1. tetragonal MgZr2Ag (P4mm): r2SCAN theoretical band gap 0.00 eV
2. SrNiPdAs2 (P4/nmm): r2SCAN average volume of strontium atoms by Bader partitioning 17.8 Å3, average volume of nickel atoms by Bader partitioning 14.5 Å3, average volume of palladium atoms by Bader partitioning 19.9 Å3, average volume of arsenic atoms by Bader partitioning 20.9 Å3